formula, space group, system, theory, result
ZrSi5N8, F-43m, -, DFT (PBEsol), mh* (harmonic average over directions) 1.485 m_0; GH 136.7 GPa; VRH Young's modulus 350.8 GPa; C11 388.7 GPa; C12 209.7 GPa
Ba2Cu2O3, C2/m, "neutral V_Ba, at the Ba-rich extreme", r2SCAN meta-GGA, unrelaxed formation energy E_f 7.57 eV; net moment change 2 μ_B
Sb2S2Te, R-3m, "sheet, 2-layer-thick film", PET-OMat-S+D3(BJ) (machine-learned potential), cleavage energy 0.3 J m⁻²
Sr3PtBi3, C2/m, -, r²SCAN+rVV10, average QTAIM charge of Sr 1.36 e; average QTAIM charge of Pt -1.28 e; average QTAIM charge of Bi -0.93 e
HgSbI, C2/m, -, r²SCAN+rVV10, Hg–Sb nearest-neighbor distance 2.70 Å; Hg–I nearest-neighbor distance 2.95 Å
Ni2MoS2Se4, P3m1, -, r²SCAN+rVV10, cell volume per atom 19 A^3/atom
CrTiAsO6, P-31c, -, HSE06 hybrid DFT, calculated Eg (direct) 3.84 eV
C10H18CaO5, P-1, -, r²SCAN+rVV10, average electron effective mass 13.00 m_0